DFT results

- CsMgP (P4/nmm): r²SCAN+rVV10 hole mass (in the ab plane) 0.72 m_e, hole mass (along c) 10 m_e
- orthorhombic C₄H₄CdN₁₀ (Pbcn): r²SCAN+rVV10 rms displacement along one axis at 298 K (Cd) 0.107 Å, rms displacement along one axis at 298 K (C) 0.107 Å, rms displacement along one axis at 298 K (N) 0.117 Å, rms displacement along one axis at 298 K (H) 0.183 Å
- orthorhombic BaMnO₂I (Cmcm): r²SCAN+U largest atomic moment 3.24 μB, magnetisation 0.00 T, lead of parallel spins over the best other order -39 meV per magnetic atom
- zircon (ZrSiO₄), N(O)–Al(Si) pair: r2SCAN (remark: Al_Si–N_O(+4) has rearranged away from the named sites; N_O(+5) can rearrange into a lower defect; N_O(+5) may not be converged; the host may rearrange around N_O(+5)) binding energy (positive if they attract) (Al_Si(-1) + N_O(+5) → Al_Si–N_O(+4)) 4.49 eV
- orthorhombic KNb₃O₈ (Pmmn): r2SCAN mean electron mass 1.10 electron masses
- Nb2FeCo9 (P4/mmm): r2SCAN volume 11.7 Å³ per atom
- Zn3Mn2Ta4O16 (P1): r²SCAN+U effective density of valence states at 300 K 5e+20 per cm³, distance to the next valence band of its spin 0.33 eV, distance to the valence top of the other spin 0.06 eV
- Ba2YbReO6 (Fm-3m): r2SCAN absorption of a small sphere in water (400 to 700 nm) 3.5 μm²/μm³, absorption of a small sphere in water (700 to 1350 nm) 13 μm²/μm³
- hR24-WB₃: HSE06 energy of formation -0.31 eV per atom
- LaTaN2 (Pnma): r2SCAN electrons per atom (filled shells, La 5d) 1.7, band centre from the Fermi level (filled shells, La 5d) -3.42 eV, electrons per atom (filled shells, La 4f) 0.2, band centre from the Fermi level (filled shells, La 4f) -2.69 eV, electrons per atom (filled shells, Ta 5d) 3.1, band centre from the Fermi level (filled shells, Ta 5d) -3.93 eV
- V12O29 (P-1): HSE06 computed least direct gap 1.46 eV
- tetragonal RhSbO₄ (I4₁md): r2SCAN electronic permittivity 6.71, ionic permittivity 5.30, refractive index 2.59, birefringence 0.221, reflectance below the gap 0.196, electronic polarisability 10.5 Å³ per formula unit
- orthorhombic K₂MnS₂ (Ibam): r²SCAN+rVV10 mean phonon frequency (K) 117 cm-1, mean phonon frequency (Mn) 175 cm-1, mean phonon frequency (S) 201 cm-1
- wurtzite MgTe (P63mc): HSE06, corrected for spin-orbit coupling computed least direct gap 3.02 eV [measured: band gap 3.49 eV (β, wurtzite, direct)]
- Sr2Sn3Ge (Imm2): r2SCAN computed band gap with spin-orbit coupling 0.00 eV
- orthorhombic TaVGa₂ (Amm2), (001) plane strained biaxially by +0.8%: WC density of states within about 0.2 eV of the Fermi level 0.361 states/eV per atom, mean Fermi velocity 3.382 10⁵ m/s
- tetragonal LaIr₂SnP (P4/nmm): r2SCAN states at the Fermi level per eV per atom of its element (La 5d) 0.45, states at the Fermi level per eV per atom of its element (La 4f) 0.055, states at the Fermi level per eV per atom of its element (Ir 5d) 0.26, states at the Fermi level per eV per atom of its element (Sn 5s) 0.026, states at the Fermi level per eV per atom of its element (Sn 5p) 0.24, states at the Fermi level per eV per atom of its element (P 3p) 0.20
- monoclinic SnCO₂Cl (C2/m): TPSSh computed smallest direct gap 3.272 eV
- orthorhombic Fe₂Pd₇ (Fmmm), opposite spins on successive (100) layers: PBEsol density of states within about 0.4 eV of the Fermi level 1.030 states/eV per atom, largest spin moment on one atom 3.206 μB, energy relative to the ferromagnetic start 85.13 meV per Fe atom
- rhombohedral Hf₂Mn₃Ga (R-3m): PET-OMat-S (machine-learned potential) elastic constant C44 68.80 GPa, Poisson's ratio (Hill average) 0.307, longitudinal speed of sound in a polycrystal 4.662 km/s, transverse speed of sound in a polycrystal 2.460 km/s, elastic Debye temperature 335.3 K
- orthorhombic Pd₅Se (Cmmm): r2SCAN mean Bader charge (Pd) 0.01 e, mean Bader charge (Se) -0.06 e
- ZrSnCl6 (P-31c): r²SCAN+rVV10 electron mass (in the ab plane) 11 m_e, electron mass (along c) 35 m_e
- monoclinic BaCu₃Ga₂ (C2/m): r2SCAN interband ε2 (0.5 eV) 76, interband ε2 (0.75 eV) 53, interband ε2 (1 eV) 39, interband ε2 (1.25 eV) 22, interband ε2 (1.5 eV) 15, interband ε2 (2 eV) 12
- orthorhombic LaMgRu (Cmce), 99Ru Mössbauer spectrum: r2SCAN isomer shift against Ru metal (Ru) -0.37 mm/s, quadrupole coupling (Ru) 1.18 mm/s, field gradient Vzz (Ru) 15.2 ×10²¹ V/m², field gradient's asymmetry (Ru) 0.34
- Hf3TiAs2P2 (P3m1): r2SCAN permittivity at 633 nm (ε1) 4.2, permittivity at 633 nm (ε2) 18
- rhombohedral ordered Sr₀.₅Ca₀.₅Sn₃ (R-3m), point defect Vac(Ca)⁰: r2SCAN change of the net moment by a vacancy 0.00 μB
- Hf3ZrN (Pm): the RPA on formation and cohesion (on r²SCAN's orbitals) cohesive energy by the RPA 6.71 eV per atom
- monoclinic AlPSe (C2/m), temp. 600 K: r²SCAN+rVV10 lattice thermal conductivity within one 100 nm grain (a) 0.84 W/(m K), lattice thermal conductivity within one 100 nm grain (b) 8.5 W/(m K), lattice thermal conductivity within one 100 nm grain (c) 2.4 W/(m K)
- monoclinic Zr₂Fe₂Cu (C2/c): r2SCAN lattice constant a 8.832 Å, lattice constant b 4.938 Å, lattice constant c 7.373 Å, density 7.707 g/cm³, mean distance to the nearest neighbour 2.399 Å, β of the conventional cell 106.5 °
- orthorhombic CaLa₅Ag₆ (Cmmm): r2SCAN mean Bader charge (Ca) 1.33 e, mean Bader charge (La) 1.32 e, mean Bader charge (Ag) -1.32 e
- In2SiTe (I-42d), electrons: r²SCAN + spin-orbit coupling (remark: The undoped crystal's own electrons and holes change the coefficient by 10 μV/K or more up to 10¹⁸ per cm³ at 900 K, and the second set's often at heavier doping and lower temperature too. Those values hang on the gap, and on giving electrons and holes the same relaxation time. r2SCAN usually makes a gap too narrow. HSE06 gives these bands a gap of 0.98 eV) highest power factor over relaxation time (300 K) 12 ×10¹⁰ W/(m K² s), highest power factor over relaxation time (600 K) 42 ×10¹⁰ W/(m K² s), highest power factor over relaxation time (900 K) 80 ×10¹⁰ W/(m K² s)
- tetragonal Ba₂CaIn₃Sn₄ (P-4m2): r2SCAN states at the Fermi level per eV per atom of its element (Ba 5d) 0.47, states at the Fermi level per eV per atom of its element (Ca 3d) 0.42, states at the Fermi level per eV per atom of its element (In 5s) 0.19, states at the Fermi level per eV per atom of its element (In 5p) 0.34, states at the Fermi level per eV per atom of its element (Sn 5s) 0.10, states at the Fermi level per eV per atom of its element (Sn 5p) 0.33